Within SCAN+rVV10, Ru2VZr (P4/mmm) (on the lattice of ZrTaRu2) is found to have a density of states within about 0.2 eV of the Fermi energy of 0.733 states/eV per atom, an average v_F of 2.698 10⁵ m/s, a DOS spin polarization near E_F of 42.86 % and a maximum spin magnetic moment on a single atom of 0.420 μ_B.

Within r2SCAN+SOC, n-type carriers in Sc2O2S (P63/mmc) is found to have a thermopower at 600 K for a doping level of 1e+18 cm⁻³ of -620 uV/K, a thermopower at 600 K for a doping level of 1e+19 cm⁻³ of -422 uV/K, a thermopower at 600 K for a doping level of 1e+20 cm⁻³ of -230 uV/K and a thermopower at 600 K for a doping level of 1e+21 cm⁻³ of -78 uV/K.

Within r²SCAN, Zr2CrZn (P4/mmm) is found to have a mean Cr spin magnetic moment including the spin polarization it induces of 1.73 μ_B.

Au3Pd4V (Fmmm) was studied in r²SCAN, where its longest center-to-vertex distance in the V coordination polyhedron equals 2.846 angstrom.

Within r²SCAN, Al4Pd2RhLa (R-3m) is found to have a calculated E_gap of 0.00 eV.

The (100) surface plane of RuNiLaBaO6 (I-4) (8.3 Å film) was studied in r²SCAN, where its valence band maximum below the vacuum level equals 5.29 eV.

Within r²SCAN, V-phase AlSc2Si2 is found to have a room-temperature resistivity of 27.0 micro-ohm cm.

Np2SrK2O7 (I4/mmm) was studied in r2SCAN shifted to the HSE06 gap, where its calculated absorption onset relative to the band gap equals 0.69 eV, its direct absorption onset at α = 10 μm⁻¹ equals 3.19 eV, its α_dir(589 nm) equals 0.00 per μm and its ideal solar cell efficiency η (thickness L = 0.5 μm, direct absorption) equals 2.4 %.

Hf2Rh3In2 (R-3m) was studied in r²SCAN, where its absorptive part ε_2 of the interband dielectric function averaged from 800 to 2500 nm equals 26.

SrRaSe2 (R-3m) was studied in r2SCAN+rVV10, where its n-type DOS effective mass equals 1.0 m_e, its effective density of states in the conduction band at room temperature equals 2.6e+19 cm^-3, its energy offset of the second conduction band from the first equals 2.60 eV, its m_h* equals 0.93 m_e, its density of states effective mass of holes equals 1.3 m_e and its 300 K effective density of valence-band states N_V equals 3.5e+19 cm^-3.

Within PBEsol+DMFT at 600 K with U = 4.5 eV and a fixed double counting, Sn2InNi3 (P6/mmm) (u: 4.5, double counting: fixed, bands: pbesol, kelvin: 600) is found to have a percentage of magnetic-ion-derived states at the poorer edge of the DMFT gap E_g, reported as 0 if E_g is zero or set by a wide band of 0.00 %.

Nb2TeS3 (Pm) was studied in r2SCAN+rVV10, where its average electron effective mass equals 2.90 m_e.

Within DFT-LDA, PbCdSSe (R3m) is found to have a direction-averaged hole mass m_h (harmonic mean) of 0.423 m_e.

Within r²SCAN, Ga4Pd3La2Ge (P-4m2) is found to have a small-sphere absorption in water over the 400–700 nm range of 21 μm²/μm³ and a small-sphere absorption in water over the 700–1350 nm range of 5.3 μm²/μm³.

Within r²SCAN, Zr5Sb (Cmmm) (remark: metallic, and in good metals electrons carry most of the heat) is found to have a B/G of 2.98, a P-wave velocity V_P of 4.53 km s⁻¹, a S-wave velocity V_S of 2.18 km s⁻¹, a mean sound velocity v_m of 2.45 km s⁻¹, a Debye temperature θ_D of 258 K and a minimum phonon thermal conductivity of 0.62 W m-1 K-1.

Within r2SCAN+U, CsScPuBr6 (P312) is found to have an energy above hull (E_hull) of 19 meV per atom and a crystal density of 3.96 g cm⁻³.

Sn2HgMgP4 (I-4) was studied in HSE, where its calculated minimum direct energy gap equals 1.365 eV and its direction-averaged hole mass m_h (harmonic mean) equals 0.287 m_e.

Within HSE, neutral antisite Pt on the Cu sublattice (next to 3 Cu and 5 Pt) in Cu5Pt5Y2 (Pmmm) (24-atom cell) is found to have a density of states within about 0.4 eV of the Fermi energy of 0.292 states/eV per atom.

NpMnKSe3 (P21/m) was studied in r2SCAN+rVV10, where its energy above hull (E_hull) equals 19 meV per atom, its energy of cohesion equals 4.40 eV per atom and its crystal density equals 5.34 g cm⁻³.

V4O3F5 (Cm) was studied in HSE, where its size of the largest magnetic moment inside any vanadium atomic sphere equals 1.89 μ_B and its size of the largest magnetic moment inside any oxygen atomic sphere equals 0.14 μ_B.

AlMn5 (Cmmm) was studied in PBEsol+DMFT at 600 K with a fixed double counting, where its percentage of magnetic-ion-derived states at the poorer edge of the DMFT gap E_g, reported as 0 if E_g is zero or set by a wide band equals 0.00 % and its mean long-time local moment on manganese in dynamical mean-field theory equals 3.02 μ_B.

CsPu2Cl5 (Immm) was studied in r2SCAN+rVV10, where its effective mass of electrons along the crystallographic a axis equals 0.40 m_e, its c-axis electron effective mass equals 1.4 m_e and its effective mass of electrons along the crystallographic b axis equals 1.7 m_e.

AlGaZn2La (Imm2) was studied in GGA-PBEsol, where its lowest zone-centre optic mode frequency (negative when imaginary) equals 85.24 1/cm.

SrCuSb (P63/mmc) was studied in r2SCAN+rVV10, where its square root of the per-axis mean-square displacement (MSD) of Sr at 298 K equals 0.097 angstrom, its square root of the per-axis mean-square displacement (MSD) of Cu at 298 K equals 0.106 angstrom and its square root of the per-axis mean-square displacement (MSD) of Sb at 298 K equals 0.088 angstrom.

MnNa4Ge2Se6 (C2) was studied in r²SCAN, where its Se 4p-band center vs. VBM (occupied states) equals -2.05 eV.

Sn3Pd2CoMg3 (P-62m) was studied in r²SCAN, where its EFG V_zz (Sn) equals 10.2 ×10²¹ V/m² and its EFG asymmetry parameter η at the Sn site equals 0.54.

In5As3S3 (Cm) was studied in r2SCAN+rVV10, where its crystal density equals 4.92 g cm⁻³, its energy relative to competing phases equals 38 meV per atom and its energy of cohesion equals 3.39 eV per atom.

Co4Hf2P3 (P-62m) was studied in r²SCAN, where its d(log moment)/d(log volume) equals 5.41 and its inverse volume compressibility equals 225 GPa.

FeWP8 (P-31c) was studied in r²SCAN, where its wavelength of the dip in reflectivity equals 520 nm and its reflectivity at the dip equals 45 %.

Within r2SCAN+rVV10, Na3GeTe3 (P21/c) is found to have an average on-site force constant of Na of 22 N/m, an average on-site force constant of Ge of 178 N/m and an average on-site force constant of Te of 73 N/m.

InTi2ScC (P4/mmm) was studied in N12, where its lowest zone-centre optic mode frequency (negative when imaginary) equals 145.2 1/cm.

Within r²SCAN, SnAlPd4La2 (P-3m1) is found to have a ΔE_f of -0.87 eV per atom.